When AgGaGeSe4 (I-4) is calculated with r²SCAN and r²SCAN+rVV10, the high-frequency dielectric constant is 7.71, the ε$_{ion}$ is 2.61, the refraction index is 2.78, the refractive index anisotropy (Δn) is 0.009, the R (below E$_g$) is 0.221 and the optical polarizability is 28.7 Å³ per formula unit. When electrons in Na3Ga(HPO4)(PO4)(OH) (C2/m) is calculated with r²SCAN with spin–orbit coupling, the thermopower at 300 K for a doping level of 1e+18 cm⁻³ is -403 μV K⁻¹, the thermopower at 300 K for a doping level of 1e+19 cm⁻³ is -213 μV K⁻¹ and the thermopower at 300 K for a doping level of 1e+20 cm⁻³ is -68 μV K⁻¹. We ran r2SCAN on Ti$_2$Mn$_2$IrPtAl$_2$ (No. 115) and found that its ⟨V$_{Bader}$⟩(Ti) is 9.2 Å^3, its ⟨V$_{Bader}$⟩(Mn) is 13.9 Å^3, its ⟨V$_{Bader}$⟩(Ir) is 26.6 Å^3, its ⟨V$_{Bader}$⟩(Pt) is 26.7 Å^3 and its ⟨V$_{Bader}$⟩(Al) is 6.4 Å^3. When a (010)-oriented Ta$_{14}$NbRh surface (No. 65) is calculated with r2SCAN, the surface formation energy is 2.58 J m-2. We ran HSE06 on a lithium substitutional on gallium complexed with a lithium substitutional on gallium in GaN and found that its complex binding energy (Fermi energy at mid-gap, positive if bound) is -0.74 eV. We ran r²SCAN+rVV10 on C4H12N2S2Zn (C2/c) and found that its m$_e$* (DOS) is 2.5 m₀, its N$_C$ (300 K) is 1e+20 per cm³, its energy of the next conduction band above the lowest one is 0.21 eV, its effective hole mass is 6.6 m₀, its hole DOS mass m$_{dh}$ is 11 m₀ and its effective valence band density of states (300 K) is 9.2e+20 per cm³. When Rb$_2$K$_3$IrO$_6$ (No. 12) is calculated with r2SCAN, the calculated energy gap is 0.20 eV. We ran r2SCAN on Ca$_2$YAu$_2$ (No. 127) and found that its main component V$_{zz}$ of the EFG tensor at Ca is -1.46 ×10²¹ V/m², its (V$_{xx}$ − V$_{yy}$)/V$_{zz}$ at the Ca site is 0.92, its magnitude of the Ca quadrupole coupling constant is 1.44 MHz, its highest Ca NQR frequency is 0.280 MHz, its main component V$_{zz}$ of the EFG tensor at Y is 3.87 ×10²¹ V/m² and its (V$_{xx}$ − V$_{yy}$)/V$_{zz}$ at the Y site is 0.00.